Computed values

## Sr2Zn2O2TeSe (P3m1)
r²SCAN results
strongest Raman line: 89 cm-1
strongest Raman line percent of area: 16
strongest Raman line efficiency: 71 ×10⁻⁹ per cm per sr
total Raman efficiency: 430 ×10⁻⁹ per cm per sr
mean electronic permittivity: 5.16